Calculated properties

We ran r2SCAN on La3Ir3Zn2 (space group Cmcm) and found that its hull distance is 66 meV atom⁻¹, its cohesive energy E_c is 5.16 eV/atom, its electronic DOS g(E_F) is 0.54 per eV per atom, its bare linear specific-heat coefficient γ_b is 10.16 mJ/(mol K²), its density is 10.58 g/cc and its SOC-corrected formation energy is -0.623 eV/atom.
When CuGaTe2 (space group No. 160) is calculated with r²SCAN+rVV10, the phonon contribution to the entropy (T = 50 K) is 28.0 J/(mol K), the phonon contribution to the entropy (T = 100 K) is 68.4 J/(mol K), the phonon contribution to the entropy (T = 200 K) is 126.8 J/(mol K), the phonon contribution to the entropy (T = 298 K) is 164.4 J/(mol K), the phonon contribution to the entropy (T = 600 K) is 232.8 J/(mol K) and the phonon contribution to the entropy (T = 1000 K) is 283.2 J/(mol K).
When TaNb2Fe8Al (space group P3m1) is calculated with r2SCAN, the hull distance is 40 meV atom⁻¹, the cohesive energy E_c is 5.23 eV/atom, the electronic DOS g(E_F) is 0.71 per eV per atom, the bare linear specific-heat coefficient γ_b is 20.2 mJ/(mol K²), the density is 8.73 g/cc and the SOC-corrected formation energy is -0.085 eV/atom.
When AuCuGaSc (space group No. 216) is calculated with r2SCAN, the hull distance is 103 meV atom⁻¹, the cohesive energy E_c is 4.05 eV/atom, the electronic DOS g(E_F) is 0.34 per eV per atom, the bare linear specific-heat coefficient γ_b is 3.20 mJ/(mol K²), the density is 9.65 g/cc and the SOC-corrected formation energy is -0.517 eV/atom.
When CNi2Ta4 (space group No. 227) is calculated with r2SCAN, the phonon contribution to the entropy (T = 50 K) is 18.9 J/(mol K), the phonon contribution to the entropy (T = 100 K) is 69.3 J/(mol K), the phonon contribution to the entropy (T = 200 K) is 153.3 J/(mol K), the phonon contribution to the entropy (T = 298 K) is 211.4 J/(mol K), the phonon contribution to the entropy (T = 600 K) is 324.8 J/(mol K) and the phonon contribution to the entropy (T = 1000 K) is 411.6 J/(mol K).
We ran PBEsol+DMFT on ε-Co3N (-1.5% (11-20) biaxial strain) and found that its electronic heat capacity coefficient is 39.572 mJ/(mol K²).
When MgPd4Sn2Y (space group No. 166) is calculated with r2SCAN, the hull distance is 32 meV atom⁻¹, the cohesive energy E_c is 4.35 eV/atom, the electronic DOS g(E_F) is 0.38 per eV per atom, the bare linear specific-heat coefficient γ_b is 7.12 mJ/(mol K²), the density is 8.89 g/cc and the SOC-corrected formation energy is -0.751 eV/atom.
When Zr2CoAu3 (space group P4mm) (on the lattice of Zr2PdAu3) is calculated with PBEsol+DMFT, the electronic heat capacity coefficient is 26.094 mJ/(mol K²).
We ran r2SCAN on CrV14 (space group No. 136) and found that its hull distance is 38 meV atom⁻¹, its cohesive energy E_c is 4.55 eV/atom, its electronic DOS g(E_F) is 0.71 per eV per atom, its bare linear specific-heat coefficient γ_b is 25.2 mJ/(mol K²) and its density is 6.29 g/cc.
When Ga2Ti3V (space group No. 164) is calculated with r2SCAN, the hull distance is 0.0 meV atom⁻¹, the cohesive energy E_c is 4.51 eV/atom, the electronic DOS g(E_F) is 0.74 per eV per atom, the bare linear specific-heat coefficient γ_b is 10.38 mJ/(mol K²) and the density is 5.95 g/cc.
We ran r2SCAN on Ni4Pt8Y (space group No. 139) and found that its hull distance is 53 meV atom⁻¹, its cohesive energy E_c is 5.61 eV/atom, its electronic DOS g(E_F) is 0.91 per eV per atom, its bare linear specific-heat coefficient γ_b is 27.8 mJ/(mol K²), its density is 16.15 g/cc and its SOC-corrected formation energy is -0.347 eV/atom.
We ran r2SCAN on GaRhSc2 (space group No. 225) and found that its hull distance is 61 meV atom⁻¹, its cohesive energy E_c is 4.90 eV/atom, its electronic DOS g(E_F) is 0.50 per eV per atom, its bare linear specific-heat coefficient γ_b is 4.68 mJ/(mol K²) and its density is 6.17 g/cc.
When AlPdV6 (space group No. 200) is calculated with r2SCAN, the hull distance is 64 meV atom⁻¹, the cohesive energy E_c is 4.64 eV/atom, the electronic DOS g(E_F) is 1.02 per eV per atom, the bare linear specific-heat coefficient γ_b is 19.28 mJ/(mol K²) and the density is 6.60 g/cc.
When BiSb2Sn (space group No. 166) is calculated with r²SCAN+rVV10, the hull distance is 33 meV atom⁻¹, the cohesive energy E_c is 2.88 eV/atom, the electronic DOS g(E_F) is 0.50 per eV per atom, the bare linear specific-heat coefficient γ_b is 4.72 mJ/(mol K²), the density is 7.92 g/cc and the SOC-corrected formation energy is 0.036 eV/atom.
When PtZn2 (space group No. 62) is calculated with r2SCAN, the hull distance is 13 meV atom⁻¹, the cohesive energy E_c is 3.37 eV/atom, the electronic DOS g(E_F) is 0.22 per eV per atom, the bare linear specific-heat coefficient γ_b is 1.56 mJ/(mol K²), the density is 12.71 g/cc and the SOC-corrected formation energy is -0.475 eV/atom.
When AuBa2Ge3 (space group No. 69) is calculated with r2SCAN, the hull distance is 0.0 meV atom⁻¹, the cohesive energy E_c is 3.92 eV/atom, the electronic DOS g(E_F) is 0.14 per eV per atom, the bare linear specific-heat coefficient γ_b is 2.04 mJ/(mol K²), the density is 6.85 g/cc and the SOC-corrected formation energy is -0.738 eV/atom.
When a (110)-oriented CuPdV3 surface (space group No. 107) (4.2 Å thick film) is calculated with PBEsol+DMFT, the electronic heat capacity coefficient is 22.270 mJ/(mol K²).
When AmBi3S6 (space group No. 11) is calculated with r²SCAN+rVV10, the hull distance is 34 meV atom⁻¹, the cohesive energy E_c is 3.69 eV/atom, the electronic DOS g(E_F) is 0.28 per eV per atom, the bare linear specific-heat coefficient γ_b is 6.6 mJ/(mol K²), the density is 6.97 g/cc and the SOC-corrected formation energy is -0.735 eV/atom.
When Ag5AlGa (space group No. 63) is calculated with r2SCAN, the hull distance is 57 meV atom⁻¹, the cohesive energy E_c is 2.96 eV/atom, the electronic DOS g(E_F) is 0.24 per eV per atom, the bare linear specific-heat coefficient γ_b is 3.92 mJ/(mol K²) and the density is 8.71 g/cc.
We ran r2SCAN on Cu6Ga5Zr3 (space group No. 71) and found that its hull distance is 8 meV atom⁻¹, its cohesive energy E_c is 4.30 eV/atom, its electronic DOS g(E_F) is 0.37 per eV per atom, its bare linear specific-heat coefficient γ_b is 12.3 mJ/(mol K²) and its density is 7.93 g/cc.
We ran r²SCAN+rVV10 on MnMoSe4 (space group No. 187) and found that its phonon contribution to the entropy (T = 50 K) is 16.8 J/(mol K), its phonon contribution to the entropy (T = 100 K) is 58.2 J/(mol K), its phonon contribution to the entropy (T = 200 K) is 133.2 J/(mol K), its phonon contribution to the entropy (T = 298 K) is 186.6 J/(mol K), its phonon contribution to the entropy (T = 600 K) is 286.8 J/(mol K) and its phonon contribution to the entropy (T = 1000 K) is 362.4 J/(mol K).
When AgBHf (space group No. 164) is calculated with r2SCAN, the hull distance is 85 meV atom⁻¹, the cohesive energy E_c is 5.63 eV/atom, the electronic DOS g(E_F) is 0.35 per eV per atom, the bare linear specific-heat coefficient γ_b is 2.49 mJ/(mol K²), the density is 11.18 g/cc and the SOC-corrected formation energy is -0.487 eV/atom.
When OTi6 (space group No. 163) is calculated with r2SCAN, the phonon contribution to the entropy (T = 50 K) is 7.0 J/(mol K), the phonon contribution to the entropy (T = 100 K) is 37.1 J/(mol K), the phonon contribution to the entropy (T = 200 K) is 109.2 J/(mol K), the phonon contribution to the entropy (T = 298 K) is 165.9 J/(mol K), the phonon contribution to the entropy (T = 600 K) is 278.6 J/(mol K) and the phonon contribution to the entropy (T = 1000 K) is 365.4 J/(mol K).
When K3La2S6Th (space group No. 12) is calculated with r²SCAN+rVV10, the hull distance is 30 meV atom⁻¹, the cohesive energy E_c is 5.11 eV/atom, the electronic DOS g(E_F) is 0.40 per eV per atom, the bare linear specific-heat coefficient γ_b is 11.3 mJ/(mol K²), the density is 4.06 g/cc and the SOC-corrected formation energy is -2.109 eV/atom.
We ran PBEsol+DMFT on AsBaCo2Ga (space group No. 67) (SL with (m, n) = (2, 2)) and found that its electronic heat capacity coefficient is 10.100 mJ/(mol K²).
We ran r²SCAN, harmonic on Ba6O18PtTi5 (space group No. 156) and found that its r2SCAN first phonon gap ω_top/ω_bottom (no gap = 1) is 1.01, its zero-point energy E_ZP from r2SCAN phonons is 59.0 meV atom⁻¹ and its r2SCAN vibrational entropy at 298 K is 666 J/(mol K).
We ran r2SCAN on Ga2HfZr (space group No. 38) and found that its hull distance is 1 meV atom⁻¹, its cohesive energy E_c is 5.10 eV/atom, its electronic DOS g(E_F) is 0.50 per eV per atom, its bare linear specific-heat coefficient γ_b is 4.68 mJ/(mol K²), its density is 9.01 g/cc and its SOC-corrected formation energy is -0.663 eV/atom.
We ran r²SCAN+rVV10 on amorphous P10Se60Te30 (remark: a learned potential made the glass) and found that its vibrational contribution to the entropy at 300 K is 5.39 k_B per atom and its E_ZPE is 24.6 meV atom⁻¹.
We ran r2SCAN on As2LaPtRh (space group No. 129) and found that its hull distance is 58 meV atom⁻¹, its cohesive energy E_c is 5.20 eV/atom, its electronic DOS g(E_F) is 0.30 per eV per atom, its bare linear specific-heat coefficient γ_b is 3.55 mJ/(mol K²), its density is 10.12 g/cc and its SOC-corrected formation energy is -1.035 eV/atom.
When Hf3Ir3Ti2 (space group No. 193) is calculated with r2SCAN, the hull distance is 0.0 meV atom⁻¹, the cohesive energy E_c is 7.13 eV/atom, the electronic DOS g(E_F) is 0.91 per eV per atom, the bare linear specific-heat coefficient γ_b is 17.20 mJ/(mol K²), the density is 14.36 g/cc and the SOC-corrected formation energy is -0.914 eV/atom.
We ran ab initio molecular dynamics (r²SCAN, at a learned potential's melting point) on CaAgBi (space group P63mc) and found that its latent heat of melting from ab initio MD is 65.7 kJ/mol, its volume expansion on melting ΔV/V_s is 7.7 %, its V_solid at the calculated melting point T_m (ab initio MD) is 29.53 Å³/atom, its melt density from ab initio molecular dynamics at the calculated melting temperature is 6.21 g/cc, its AIMD mean atomic diffusivity in the liquid at the calculated T_m is 2.4 10⁻⁵ cm²/s and its electronic DOS at E_F of the melt from ab initio molecular dynamics at the calculated melting temperature is 0.36 per eV and atom.
When La2P2PdPt (space group No. 187) is calculated with r2SCAN, the hull distance is 2 meV atom⁻¹, the cohesive energy E_c is 5.56 eV/atom, the electronic DOS g(E_F) is 0.23 per eV per atom, the bare linear specific-heat coefficient γ_b is 3.24 mJ/(mol K²), the density is 8.38 g/cc and the SOC-corrected formation energy is -1.487 eV/atom.